{"formula": "LiHf4TiCo5Sb4Te2", "sg": "P3m1", "case": "temperature: 300", "xc": "hybrid DFT (HSE06)", "relative contribution of four-phonon processes to the scattering of heat-carrying modes at 300 K, from the Boltzmann transport equation with HSE06 [%]": 5.7, "thermal-conductivity-weighted median phonon mean free path at 300 K from HSE06 BTE calculations [nm]": 27.8}
{"formula": "MnPdPt2O6", "sg": "Cmmm", "case": "temperature: 300", "xc": "hybrid DFT (HSE06)", "relative contribution of four-phonon processes to the scattering of heat-carrying modes at 300 K, from the Boltzmann transport equation with HSE06 [%]": 8.6, "thermal-conductivity-weighted median phonon mean free path at 300 K from HSE06 BTE calculations [nm]": 159.4}